Calculated properties

Task: estimate the PBEsol result for Sr2Zr3O8 [C2/m].
Answer: electron effective mass m* 1.22 m_0

Q: What does r2SCAN+rVV10 give for C16H12Mn3N2O16 [P-1]?
A: The electron effective mass m* is 4.50 m_0.